Task: estimate the r²SCANh result for LiPbCu15Zn7Sn8S32 (space group P1).
Answer: formation energy per atom -0.6 eV per atom